SrZrP2O8 (C2/m) by r²SCAN → average distance from the Zr site to its 6 nearest neighbors 2.083 Å
MgZnZr2P4O16 (C2/m) by r²SCAN → average distance from the Zr site to its 6 nearest neighbors 2.102 Å